Formula & Symmetry & Theory & Absorption cross section per unit volume of a small sphere in water from 400 to 700 nm [μm²/μm³] & Absorption cross section per unit volume of a small sphere in water from 700 to 1350 nm [μm²/μm³] \\
\hline
Ti3IrAl2N & Fd-3m & r²SCAN & 18 & 5.5 \\
HfZrGe2Sb2 & P4mm & r²SCAN & 9.6 & 5.4 \\
SrPd3Ga9 & C2/m & r²SCAN & 12 & 3.0 \\
VRhIr2 & Amm2 & r²SCAN & 5.3 & 2.2 \\
YAg2Zn9 & R-3m & r²SCAN & 9.4 & 3.9 \\
V2MoCo & P4/mmm & r²SCAN & 9.0 & 2.6 \\
Zr4AlSi & P4/mcc & r²SCAN & 17 & 5.7 \\
Sr4InSn3 & Pmm2 & r²SCAN & 13 & 5.2 \\